formula & space group & case & functional & thermopower at 900 K for a doping level of 1e+18 cm⁻³ [μV/K] & thermopower at 900 K for a doping level of 1e+19 cm⁻³ [μV/K] & thermopower at 900 K for a doping level of 1e+20 cm⁻³ [μV/K] & thermopower at 900 K for a doping level of 1e+21 cm⁻³ [μV/K] \\
\hline
Y3GaS6 & Cmc21 & holes & HSE06 + spin-orbit coupling & 758 & 560 & 364 & 185 \\